- Cs₂CaMnCl₆ (No. 225): r2SCAN+U+rVV10 shifted to the HSE06 gap photon energy hν at the 10 per micron onset of direct absorption 6.74 eV, α at 589 nm (direct transitions only) 0.00 per μm, maximum theoretical PV efficiency for a 0.5-micrometer-thick absorber (direct absorption only) 0.0 %
- In2(BF4)F (Cm): r2SCAN+rVV10 shifted to the HSE06 gap photon energy hν at the 10 per micron onset of direct absorption 1.51 eV, maximum theoretical PV efficiency for a 0.5-micrometer-thick absorber (direct absorption only) 32.1 %
- VF₃ (No. 88): r2SCAN+U shifted to the HSE06 gap photon energy hν at the 10 per micron onset of direct absorption 3.51 eV, α at 589 nm (direct transitions only) 0.00 per μm, maximum theoretical PV efficiency for a 0.5-micrometer-thick absorber (direct absorption only) 2.4 %
- Fr₂PoCl₆ (No. 225): r2SCAN shifted to the HSE06 gap+SOC photon energy hν at the 10 per micron onset of direct absorption 3.33 eV, α at 589 nm (direct transitions only) 0.00 per μm, maximum theoretical PV efficiency for a 0.5-micrometer-thick absorber (direct absorption only) 1.9 %
- KNa₃Au₂As₂ (No. 6): r2SCAN shifted to the HSE06 gap photon energy hν at the 10 per micron onset of direct absorption 1.47 eV, maximum theoretical PV efficiency for a 0.5-micrometer-thick absorber (direct absorption only) 22.1 %
- Fr2LiLaBr6 (Fm-3m): r2SCAN+rVV10 shifted to the HSE06 gap photon energy hν at the 10 per micron onset of direct absorption 5.54 eV, α at 589 nm (direct transitions only) 0.00 per μm, maximum theoretical PV efficiency for a 0.5-micrometer-thick absorber (direct absorption only) 0.0 %
- C₉H₁₁N₃S₂ (No. 2): r2SCAN+rVV10 shifted to the HSE06 gap photon energy hν at the 10 per micron onset of direct absorption 3.36 eV, α at 589 nm (direct transitions only) 0.00 per μm, maximum theoretical PV efficiency for a 0.5-micrometer-thick absorber (direct absorption only) 2.5 %
- LiCu₃HfSe₄ (No. 215): r2SCAN shifted to the HSE06 gap photon energy hν at the 10 per micron onset of direct absorption 3.69 eV, α at 589 nm (direct transitions only) 0.00 per μm, maximum theoretical PV efficiency for a 0.5-micrometer-thick absorber (direct absorption only) 5.3 %
- K₆EuI₈ (No. 225): r2SCAN+rVV10 shifted to the HSE06 gap photon energy hν at the 10 per micron onset of direct absorption 6.99 eV, α at 589 nm (direct transitions only) 0.00 per μm, maximum theoretical PV efficiency for a 0.5-micrometer-thick absorber (direct absorption only) 0.2 %
- Sr2YSbO6 (Fm-3m): r2SCAN shifted to the HSE06 gap photon energy hν at the 10 per micron onset of direct absorption 6.89 eV, α at 589 nm (direct transitions only) 0.00 per μm, maximum theoretical PV efficiency for a 0.5-micrometer-thick absorber (direct absorption only) 0.0 %
- double perovskite Ba₂DySbO₆: r2SCAN shifted to the HSE06 gap photon energy hν at the 10 per micron onset of direct absorption 6.74 eV, α at 589 nm (direct transitions only) 0.00 per μm, maximum theoretical PV efficiency for a 0.5-micrometer-thick absorber (direct absorption only) 0.0 %
- TlUO₃ (No. 221): r2SCAN+U shifted to the HSE06 gap photon energy hν at the 10 per micron onset of direct absorption 4.92 eV, α at 589 nm (direct transitions only) 0.00 per μm, maximum theoretical PV efficiency for a 0.5-micrometer-thick absorber (direct absorption only) 0.1 %
- RbAg₃Cd₄F₁₂ (No. 204): r2SCAN shifted to the HSE06 gap photon energy hν at the 10 per micron onset of direct absorption 6.25 eV, α at 589 nm (direct transitions only) 0.00 per μm, maximum theoretical PV efficiency for a 0.5-micrometer-thick absorber (direct absorption only) 0.9 %
- K₂CdPdF₆ (No. 225): r2SCAN shifted to the HSE06 gap photon energy hν at the 10 per micron onset of direct absorption 4.05 eV, α at 589 nm (direct transitions only) 0.00 per μm, maximum theoretical PV efficiency for a 0.5-micrometer-thick absorber (direct absorption only) 0.6 %
- ZnCoAl4O8 (F-43m): r2SCAN+U shifted to the HSE06 gap photon energy hν at the 10 per micron onset of direct absorption 6.13 eV, α at 589 nm (direct transitions only) 0.00 per μm, maximum theoretical PV efficiency for a 0.5-micrometer-thick absorber (direct absorption only) 0.0 %
- Rb₂CuCo₃F₁₂ (No. 2): r2SCAN+U shifted to the HSE06 gap photon energy hν at the 10 per micron onset of direct absorption 1.81 eV, maximum theoretical PV efficiency for a 0.5-micrometer-thick absorber (direct absorption only) 27.8 %